Simulation summary

Al3Ni4Ta [R-3m, rhombohedral]
functional: r²SCAN
magnetic moment: 0.00 μB per formula unit

AcBiTe [I4/mmm]
functional: PBEsol
magnetic moment: 0.00 μB per formula unit